| Compound | Symmetry | Case | Theory | Result |
|---|---|---|---|---|
| Li3Ga(BO3)2 | P-1 | electron carriers | r²SCAN + SOC | S (900 K, doping 1e+18 cm⁻³) -580 uV/K; S (900 K, doping 1e+19 cm⁻³) -382 uV/K; S (900 K, doping 1e+20 cm⁻³) -194 uV/K; S (900 K, doping 1e+21 cm⁻³) -54 uV/K |
| (010)-oriented Ca2Ru3Ir2B4 surface | Fmmm | - | r²SCAN | WF 2.27 eV |
| PtIn6Ga2O8 | Fm-3m | - | r²SCAN | EFG tensor eigenvalue Vzz for Pt 0.00 ×10²¹ V/m²; EFG tensor eigenvalue Vzz for In -14.9 ×10²¹ V/m²; EFG asymmetry parameter η at the In site 0.00; magnitude of the In quadrupole coupling constant 279 MHz; highest ν_NQR(In) 46.5 MHz; EFG tensor eigenvalue Vzz for Ga 0.00 ×10²¹ V/m² |
| La2P3N7 | C2/c | - | r²SCAN | rms displacement u_rms of N along [100] at T = 298 K 0.069 angstrom; rms displacement of N along the b axis at 298 K 0.065 angstrom; r.m.s. amplitude of thermal vibration of N along the c-axis at T = 298 K 0.068 angstrom |